Calculated properties

At the r2SCAN+rVV10 with HSE06 band edges level, Ho_Cd in cesium holmium cadmium telluride CsHoCdTe3 (Cmcm, #63) (defect formation energy minimized over growth conditions) (remark: further charges may be stable) shows a formation energy with Fermi level at valence band top (charge +1) of 0.09 eV and a formation energy with Fermi level at valence band top (charge -1) of 4.08 eV.
According to r2SCAN with HSE06 band edges, Li_Hf in rubidium lithium hafnium sulfide RbLiHfS3 (Cmcm, #63) (defect formation energy minimized over growth conditions) (remark: further charges may be stable) has a formation energy with Fermi level at valence band top (charge -1) of 2.87 eV and a formation energy with Fermi level at valence band top (charge -3) of 4.95 eV.